When a titanium monosilicide/silicon(001) Schottky contact is calculated with r2SCAN with HSE06 band edges, the n-type Schottky barrier height is 0.469 eV and the p-type Schottky barrier height is 0.650 eV.
When cubic PdCu3(100) on a hexagonal cadmium selenide (11-20) substrate is calculated with r2SCAN+rVV10 with HSE06 band edges (remark: this method failed a lab check: a barrier's change between two metals on one substrate), the n-type Schottky barrier height is -0.41 eV and the p-type Schottky barrier height is 1.86 eV.
We ran r2SCAN with HSE06 band edges on Hf3Ge2 on ZnTe(110) (remark: this method failed its lab check) and found that its n-type Schottky barrier height is 1.05 eV and its p-type Schottky barrier height is 0.90 eV.
When platinum(111) deposited on yttrium orthoaluminate (001) is calculated with r2SCAN+rVV10 with HSE06 band edges, the n-type Schottky barrier height is 4.16 eV.
We ran r2SCAN with HSE06 band edges on a scandium arsenide/H-terminated diamond(111) Schottky contact (remark: this method failed its lab check) and found that its n-type Schottky barrier height is 2.32 eV and its p-type Schottky barrier height is 2.97 eV.
When 1T-PdTe2(0001) on a cubic yttrium oxide (110) substrate is calculated with r2SCAN+rVV10 with HSE06 band edges (remark: this method failed a lab check: a barrier's change between two metals on one substrate), the n-type Schottky barrier height is 3.25 eV and the p-type Schottky barrier height is 2.42 eV.
When aluminum(001) deposited on beryllium aluminate (101) is calculated with r2SCAN+rVV10 with HSE06 band edges, the n-type Schottky barrier height is 3.68 eV.
We ran r2SCAN with HSE06 band edges on a ZrGa2/aluminum nitride (10-10) Schottky contact (remark: this method failed its lab check) and found that its n-type Schottky barrier height is 2.38 eV and its p-type Schottky barrier height is 3.23 eV.
When iridium(001) deposited on vanadium pentoxide (001) is calculated with r2SCAN+rVV10 with HSE06 band edges, the n-type Schottky barrier height is 0.462 eV.
When a sodium/beryllium telluride (110) Schottky contact is calculated with r2SCAN with HSE06 band edges (remark: this method failed a lab check: a barrier's change between two contacts on one III–V crystal; this method failed a lab check: a barrier's change between two nitrides or other such compounds on Si or Ge), the n-type Schottky barrier height is 0.419 eV and the p-type Schottky barrier height is 1.99 eV.
We ran r2SCAN+rVV10 with HSE06 band edges on palladium(111) deposited on Sr-terminated strontium hafnate (101) and found that its n-type Schottky barrier height is 3.27 eV.
When hexagonal praseodymium(0001) on a trigonal CaIr2P2(0001) substrate is calculated with r2SCAN+rVV10 with HSE06 band edges (remark: this method failed a lab check: a barrier's change between two metals on one substrate; 4f levels left out), the n-type Schottky barrier height is 0.394 eV and the p-type Schottky barrier height is 0.277 eV.
We ran r2SCAN+rVV10 with HSE06 band edges on P213 PdGa(111) on P-3m1 CaZn2P2(0001) (remark: this method failed a lab check: a barrier's change between two metals on one substrate) and found that its n-type Schottky barrier height is 1.13 eV and its p-type Schottky barrier height is 0.37 eV.
We ran r2SCAN+rVV10 with HSE06 band edges on the magnesium(10-10)–single-layer zirconium disulfide interface (remark: this method failed a lab check: a barrier's change between two contacts, against spectra) and found that its n-type Schottky barrier height is 0.337 eV and its p-type Schottky barrier height is 1.649 eV.
When hexagonal palladium silicide (10-10) on a cubic zinc selenide (110) substrate is calculated with r2SCAN+rVV10 with HSE06 band edges (remark: this method failed a lab check: a barrier's change between two metals on one substrate), the n-type Schottky barrier height is 0.928 eV and the p-type Schottky barrier height is 1.41 eV.
We ran r²SCAN on type-B CoSi2(111)/Si(111) interface with S substituted for Si (sheet concentration of 1.95×10¹⁴ atoms/cm²) (remark: a lone dopant may differ; an idealized interface; this method failed its lab check) and found that its Schottky barrier height for electrons is 0.27 eV and its p-type SBH is 0.51 eV.
We ran r2SCAN with HSE06 band edges on an YCu2/germanium(001) Schottky contact (remark: this method failed its lab check) and found that its n-type Schottky barrier height is 0.25 eV and its p-type Schottky barrier height is 0.40 eV.
When Ni3Sn4 on H-terminated diamond(001) is calculated with r2SCAN with HSE06 band edges (remark: this method failed its lab check), the n-type Schottky barrier height is 4.94 eV and the p-type Schottky barrier height is 0.35 eV.
We ran HSE on Sb_Si at the C49-TiSi2(021)/Si(110) interface (sheet concentration of 1.19×10¹⁴ atoms/cm²) (remark: an idealized interface; the same calculation in r2SCAN failed its lab check) and found that its Schottky barrier height for electrons is 0.41 eV and its p-type SBH is 0.74 eV.
We ran r2SCAN+rVV10 with HSE06 band edges on Fm-3m Au(111) on I4/mmm Sm2O2Te(103) (remark: this method failed a lab check: a barrier's change between two metals on one substrate; 4f levels left out) and found that its n-type Schottky barrier height is 1.19 eV and its p-type Schottky barrier height is 0.831 eV.
When V2AlC on c-BN(001) is calculated with r2SCAN with HSE06 band edges (remark: this method failed its lab check), the n-type Schottky barrier height is 2.90 eV and the p-type Schottky barrier height is 2.88 eV.
We ran r2SCAN+rVV10 with HSE06 band edges on hexagonal cobalt(0001) on a rock-salt nickel oxide (100) substrate (remark: this method failed a lab check: a barrier's change between two metals on one substrate) and found that its n-type Schottky barrier height is 2.52 eV and its p-type Schottky barrier height is 2.11 eV.
When a molybdenum monoboride/SiGe(110) Schottky contact is calculated with r2SCAN with HSE06 band edges (remark: this method failed its lab check), the n-type Schottky barrier height is 0.48 eV and the p-type Schottky barrier height is 0.55 eV.
When hexagonal zirconium diboride (10-11) on a trigonal MgAl2C2(0001) substrate is calculated with r2SCAN+rVV10 with HSE06 band edges (remark: this method failed a lab check: a barrier's change between two metals on one substrate), the n-type Schottky barrier height is 1.99 eV and the p-type Schottky barrier height is 0.53 eV.